{"formula": "wurtsalt ZnZrN2", "xc": "perturbation theory (r2SCAN)", "high-frequency dielectric constant ε_∞ used in the AMSET calculation": 7.9}
{"formula": "Ir(001) deposited on ZnGa2O4(001) (spinel structure)", "xc": "r2SCAN+rVV10 with HSE06 band edges", "Schottky barrier to the conduction band [eV]": 1.54}
{"formula": "trigonal Cd2NiO3", "sg": "#164", "xc": "HSE06", "magnetization M [Bohr magnetons per atom]": 0.33}
{"formula": "HfGeVO6", "sg": "P42nm", "xc": "r2SCAN+U", "magnetization M [Bohr magnetons per atom]": 0.00}
{"formula": "rhombohedral Ni2Cu4Al", "sg": "#160", "case": "-0.8% biaxial strain in the (0001) plane", "xc": "r2SCAN", "remark": "doubtful", "spin polarization near the Fermi level [%]": -37.18}
{"formula": "tetragonal La3Rh2B2P3", "sg": "#139", "xc": "r2SCAN", "formation energy from the elements [eV atom⁻¹]": -1.19}
{"formula": "Ac2NSeBr", "sg": "C2/m", "xc": "r2SCAN+rVV10 shifted to the HSE06 gap", "refractive index approximately perpendicular to (001) at a wavelength of 589 nm": 2.31, "refractive index along the b axis at 589 nm": 2.45, "refractive index n at 8° from [100] (λ = 589 nm)": 2.48}
{"formula": "monoclinic TaIrSe4", "sg": "#8", "xc": "r2SCAN+rVV10 and r2SCAN", "electron–LO-phonon coupling constant α_e": 0.352, "binding energy of the electron polaron [meV]": 6.8, "m*_pol (electron) [m0]": 0.57, "hole Fröhlich coupling constant": 0.542, "hole polaron binding energy [meV]": 11, "effective mass of the hole polaron [m0]": 1.3}
{"formula": "tetragonal ordered Cd0.5Zn0.5GeP2", "sg": "#82", "xc": "ensemble Monte Carlo (on r2SCAN's valleys corrected by HSE06)", "drift velocity of electrons in an electric field of 100 kV/cm [10⁷ cm/s]": 0.72}
{"formula": "monoclinic Al2SiO5", "sg": "#9", "xc": "r2SCAN", "magnetization M [Bohr magnetons per atom]": 0.00}
{"formula": "Pd3B", "sg": "Pnma", "xc": "r2SCAN", "shear modulus [GPa]": 56, "Young's modulus (Y) [GPa]": 154}
{"formula": "monoclinic Ba2Sb3", "sg": "#14", "xc": "r2SCAN+rVV10", "E_hull [meV/atom]": 0.0, "cohesive energy E_c [eV atom⁻¹]": 3.62, "crystallographic density D_x [g/cc]": 5.68, "SOC-corrected formation energy [eV atom⁻¹]": -1.060}
{"formula": "As28Ge23Se32S17 glass", "xc": "r2SCAN+rVV10", "remark": "a learned potential made the glass", "constant-volume specific heat (harmonic approximation, 500 K) [J/(g K)]": 0.355, "constant-volume specific heat (harmonic approximation, 600 K) [J/(g K)]": 0.358}
{"formula": "Ag2GeS3", "sg": "Cmc21", "xc": "r2SCAN+SOC", "remark": "The undoped crystal's own electrons and holes change the coefficient by 10 μV/K or more up to 10¹⁸ per cm³ at 900 K, and the second set's often at heavier doping and lower temperature too. Those values hang on the gap, and on giving electrons and holes the same relaxation time. r2SCAN usually makes a gap too narrow. HSE06 gives these bands a gap of 1.62 eV", "intrinsic conductivity normalised by the relaxation time τ at 600 K [×10¹⁸ per Ω m s]": 0.00066, "intrinsic conductivity normalised by the relaxation time τ at 900 K [×10¹⁸ per Ω m s]": 0.023}
{"formula": "CoAsS", "sg": "Pmn21", "case": "F on S's site", "xc": "r2SCAN with HSE06 band edges", "remark": "further charges may be stable", "(+/0) CTL above the VBM [eV]": 0.80, "(+/0) CTL below the CBM [eV]": 0.02}
{"formula": "hexagonal BaIn2Sn3", "sg": "#191", "xc": "r2SCAN", "maximum ρλ over the transport axes [×10⁻¹⁶ Ω m²]": 15.6}
{"formula": "monoclinic Nb4OTe9I4", "sg": "#15", "xc": "r2SCAN+rVV10", "effective hole mass along a direction 18° from the a axis [m0]": 0.54, "hole mass 18° off the ab-plane normal [m0]": 1.6, "effective mass of holes in the b direction [m0]": 4.0}
{"formula": "tetragonal Ag2Te", "sg": "#90", "xc": "r2SCAN+rVV10", "formation energy from the elements [eV atom⁻¹]": -0.04, "measured": "Ag2Te (P21/c): formation enthalpy = -36 kJ/mol (298.15 K)"}
{"formula": "ZnIrTeO6", "sg": "P-31c", "xc": "r2SCAN", "E_hull [meV/atom]": 80, "cohesive energy E_c [eV atom⁻¹]": 4.17, "crystallographic density D_x [g/cc]": 7.86, "SOC-corrected formation energy [eV atom⁻¹]": -1.077}
{"formula": "monoclinic Cd2HgSe2Te", "sg": "#8", "case": "(010) face, 4.4 Å film", "xc": "SG4", "remark": "doubtful: it includes the strain energy of another functional's geometry", "surface energy σ [J m-2]": 0.18}
{"formula": "gamma-FeSi2", "case": "+0.5% biaxial strain in the (111) plane", "xc": "HSE06", "lowest Γ-point phonon frequency excluding acoustic modes (imaginary reported as negative) [cm^-1]": 274.9}
{"formula": "monoclinic NaGd2Se3", "sg": "#12", "xc": "r2SCAN", "V/N [Å³ per atom]": 25.2}
{"formula": "monoclinic TaSe2", "sg": "#6", "xc": "HSE06", "calculated band-gap energy [eV]": 0.49, "measured": "TaSe2 (2H, P63/mmc): band gap = 0 eV (a metal, no gap)"}
{"formula": "ZnInGaTeS3", "sg": "P1", "xc": "r2SCAN+rVV10", "elastic constant C11 [GPa]": 60.4, "elastic constant C12 [GPa]": 32.5, "elastic constant C13 [GPa]": 37.2, "elastic constant C22 [GPa]": 62.6, "elastic constant C23 [GPa]": 37.5, "elastic constant C33 [GPa]": 63.7}